crystal	space group	case	theory	remark	result
Ag7Ni	C2/m	-	r²SCAN+rVV10	-	volume per atom 16 Å3/atom
Mn3PtNi2	Pmma	-	rSCAN	-	magnetization M 2.3 μB/atom
Ni7Co	R-3m	-	MEAM (force field)	doubtful: the cell is unstable against strain in DFT	c11 317.8 GPa; c12 153.9 GPa; c13 83.58 GPa; c33 394.5 GPa; c44 10.58 GPa
Ca2YBiO6	R3	valence-band holes	r²SCAN + spin-orbit coupling	The holes are so heavy that they may hop rather than move in bands, which the calculation assumes	(S²σ/τ)_max at room temperature 18 ×10¹⁰ W/(m K² s); (S²σ/τ)_max at T = 600 K 20 ×10¹⁰ W/(m K² s); (S²σ/τ)_max at T = 900 K 20 ×10¹⁰ W/(m K² s)
C10H11BrN4	P-1	-	r²SCAN+rVV10 shifted to the HSE06 gap	-	E_onset (direct absorption, α = 1/μm) 4.41 eV; calculated energy difference ΔE (absorption onset minus band gap) 0.10 eV; E_onset (direct absorption, α = 10/μm) 4.47 eV; direct absorption coefficient at 589 nm 0.00 per μm; photovoltaic efficiency limit of a 0.5 μm film from direct optical transitions 0.0 %
PtBr2F2	Cmmm	-	rev-vdW-DF2	-	theoretical density 6.80 g/cc; decomposition energy (negative if stable) -41 meV/atom
Ni3Sn2Sb	Cmcm	(310)-oriented surface, slab: large	RPBE	-	RPBE ΔE_ads(*H) -0.38 eV; energy of adsorption of CO (GGA-RPBE) -1.18 eV; DFT-RPBE adsorption energy of atomic hydrogen minus that of CO 0.80 eV
Ba2ZrTiO6	Fm-3m	uniaxial strain ε = -1.5% along [111]	WC	-	calculated E_g^dir 2.279 eV
Ni2P2Se3S3	P1	-	r²SCAN+rVV10	-	average Bader charge of Ni 0.77 e; average Bader charge of P 0.77 e; average Bader charge of Se -0.33 e; average Bader charge of S -0.69 e
Hf2NbSi2	P4/mbm	-	r2SCAN	-	ratio of absorption cross-section to particle volume for a small sphere suspended in water at wavelengths of 400 to 700 nm 13 μm²/μm³; ratio of absorption cross-section to particle volume for a small sphere suspended in water at wavelengths of 700 to 1350 nm 5.5 μm²/μm³
Fe21Al8O40	P1	-	r²SCAN+U	-	shear modulus G 76 GPa; E 200 GPa
FeNiPt6	P4/mmm	-	r2SCAN	-	reflectance at a wavelength of 450 nm 70 %; reflectance at a wavelength of 550 nm 71 %; reflectance at a wavelength of 633 nm 69 %; reflectance at a wavelength of 650 nm 69 %
Zr5P2S4	R-3m	-	r²SCAN+rVV10	-	shear modulus G 38.3 GPa; E 98.2 GPa; Poisson coefficient 0.28; theoretical density 5.04 g/cc; bulk modulus (K) 72.0 GPa; A^U 0.66
NaLiAc2Te4	P2/m	-	r²SCAN+rVV10	-	occupied Te 5p band center relative to the valence band maximum -1.41 eV
K2MgHF3	Immm	-	r2SCAN	-	ΔE(VB1–VB2) 2.61 eV
Sc3RhO	Cmcm	-	Boltzmann equation in r²SCAN	without scattering by electrons; metallic, and in good metals electrons carry most of the heat; the lattice part leaves out scattering by electrons, so may be too high	r2SCAN Boltzmann-transport lattice thermal conductivity anisotropy (highest/lowest direction) at room temperature 1.97; lowest principal lattice thermal conductivity at room temperature from the phonon Boltzmann equation with r2SCAN force constants 2.90 W/m-K; average lattice thermal conductivity at room temperature (r2SCAN) 4.2 W/m-K
WCo2B	Cmcm	-	r2SCAN	-	magnetization M 0.0 μB/atom
Sr2PdZnAl6	R-3	-	r2SCAN	-	spectral position of the reflectivity minimum 500 nm; reflectivity at the dip 58 %
YZr3F15	P-1	-	r2SCAN	-	4d-projected electron count per Y site in the occupied bands 0.9; occupied Y 4d band center relative to the valence band maximum -2.57 eV; 4d-projected electron count per Zr site in the occupied bands 1.4; occupied Zr 4d band center relative to the valence band maximum -3.04 eV; 2p-projected electron count per F site in the occupied bands 5.5; occupied F 2p band center relative to the valence band maximum -1.74 eV
Hf2VAl3	R-3m	-	r2SCAN	-	magnetization M 0.0 μB/atom
amorphous 70.1SiO2·14.9Al2O3·11.7La2O3·3.2B2O3	-	-	r²SCAN+rVV10	a learned potential made the glass	harmonic c_V at 500 K 0.746 J/g·K; harmonic c_V at 600 K 0.789 J/g·K
Ba3YAs3	P2_1/c	-	r2SCAN	-	bandgap (r2SCAN, SOC not included) 1.62 eV
Ca5Mg	P4/mmm	-	HSE12s	-	density of electronic states g(E) within roughly 0.4 eV on either side of the Fermi level 0.860 states/eV per atom
Ba4GeSb4	P4_2/nmc	-	r²SCAN+rVV10	-	V_zz(Ba) -3.93 ×10²¹ V/m²; quadrupole asymmetry parameter for barium 0.62; magnitude of C_Q(Ba) 22.4 MHz; frequency of the uppermost Ba NQR line 11.9 MHz; V_zz(Ge) -0.07 ×10²¹ V/m²; quadrupole asymmetry parameter for germanium 0.00
Mg2ZnAs2	P3m1	-	r2SCAN	-	shear modulus G 30.2 GPa; E 78.0 GPa; Poisson coefficient 0.29; theoretical density 4.38 g/cc; bulk modulus (K) 62.6 GPa; A^U 0.95
Lu5TiPt6	Amm2	(131) surface	r2SCAN	-	γ_surf 1.3 J/m2
CsCdP3O9	Pnma	cadmium-site indium, at the chemical potential limit most favorable to the defect	r²SCAN with HSE06 band edges	-	defect formation energy with E_F halfway between the VBM and CBM -0.20 eV
TlAg2GaF6	R-3	-	r2SCAN	-	electron effective mass 0.81 m0
P-6m2 NbN(10-11) on R-3m Ba3V2O8(01-12)	-	-	r²SCAN+rVV10	-	shortest film–substrate distance 2.08 Å; interface dipole 1.66 eV
Rb2NaNiF6	I4/mmm	-	HSE06	-	calculated direct gap E_g^dir 2.79 eV
ZnInAlSe4	I-4	-	r²SCAN and r²SCAN+rVV10	signs depend on the cell's orientation	electro-optic coefficient r41 3.45 pm/V; electro-optic coefficient r63 2.87 pm/V; electro-optic coefficient r13 -0.11 pm/V; electro-optic coefficient r51 -0.10 pm/V
NiSi–3C-SiC(110) interface	-	-	r²SCAN with HSE06 band edges	this method failed its lab check	electron injection barrier 0.76 eV; hole injection barrier 1.46 eV